DFT results

compound & space group & theory & r2SCAN-calculated λ × mean-squared phonon energy [meV²] & electron-phonon-coupling-weighted log-average phonon energy [meV] \\
\hline
Sc3Ni3Al & Cmcm & r²SCAN & 129 & 17.5 \\